1. PbK$_{4}$F$_{6}$ (R$\bar{3}$c): DFT (r2SCAN) volume of the conventional unit cell (hexagonal axes, 66 atoms) 1274 Å³, volume per atom 19.31 Å³